First-principles data

Formula & Space group & Case & Theory & Remark & Result \\
\hline
intermetallic LaYPd & #14 & - & r2SCAN meta-GGA & - & mean Bader basin volume (La) 28.5 Å³; mean Bader basin volume (Y) 25.0 Å³; mean Bader basin volume (Pd) 32.2 Å³ \\
intermetallic Zr$_6$Zn$_5$Sn & #71 & - & r2SCAN meta-GGA & - & electrons per atom (filled shells, Sn 5p) 3.3; band centre from the Fermi level (filled shells, Sn 5p) -3.00 eV \\
La4Pt4IBr3 & Cm & - & rVV10 & - & bulk modulus 32 GPa \\
Sr$_2$MgWO$_6$ (strontium magnesium tungsten oxide) & #14 & (010) surface & r2SCAN meta-GGA & may be polar & surface energy 2.33 J/m2 \\
ordered Cd$_{0.8}$Hg$_{0.2}$S$_{0.8}$Se$_{0.2}$ & #160 & - & Stillinger-Weber (force field) & - & lowest optical phonon at the zone centre (negative if imaginary) 41.16 cm⁻¹ \\
CsCl-type IrGa & #221 & compare: structure & RPBE against the same structure relaxed again & - & energy in RPBE above the lower structure in its try's report 9 meV per atom \\
LiNbO3-type LiOsO$_3$ & #161 & - & r2SCAN meta-GGA & - & volume 9.8 Å³/atom \\
In$_2$SiTe$_6$ & #15 & electron carriers & r²SCAN + SOC & The undoped crystal's own electrons and holes change the coefficient by 10 μV/K or more up to 10¹⁹ per cm³ at 900 K, and the second set's often at heavier doping and lower temperature too. Those values hang on the gap, and on giving electrons and holes the same relaxation time. r2SCAN usually makes a gap too narrow. HSE06 gives these bands a gap of 1.22 eV & highest power factor over relaxation time (300 K) 12 ×10¹⁰ W/(m K² s); highest power factor over relaxation time (600 K) 20 ×10¹⁰ W/(m K² s); highest power factor over relaxation time (900 K) 23 ×10¹⁰ W/(m K² s) \\
Nb$_2$GaC(10$\bar{1}$0)/CdTe(110) junction & - & - & r²SCAN+rVV10 & this method failed a lab check: work of separation & work of separation 0.83 J/m² \\
KLiU2S4 & Cmcm & - & r2SCAN meta-GGA & - & energy above hull 9 meV/atom; cohesive energy 4.93 eV/atom; density 5.47 g/cm³; formation energy with spin-orbit coupling -1.765 eV/atom \\
ZnSnSb$_2$(110)/ScPdSb(110) junction & - & - & r²SCAN+rVV10 & - & work of separation 1.83 J/m²; shortest distance across 2.68 Å; interface dipole 0.20 eV \\
NaCeCl$_4$ (sodium cerium chloride) & #2 & - & r²SCAN+U & - & field gradient Vzz (Na) -0.192 ×10²¹ V/m²; field gradient's asymmetry (Na) 0.80; quadrupole coupling size (Na) 0.482 MHz; highest NQR line (Na) 0.266 MHz \\